CaZn2Ti2O7 in Imm2 by DFT (r2SCAN) → vibrational Helmholtz energy A_vib at 50 K 66 meV per atom, vibrational Helmholtz energy A_vib at 100 K 64 meV per atom, vibrational Helmholtz energy A_vib at 200 K 55 meV per atom, vibrational Helmholtz energy A_vib at 298 K 39 meV per atom, vibrational Helmholtz energy A_vib at 600 K -48 meV per atom, vibrational Helmholtz energy A_vib at 1000 K -218 meV per atom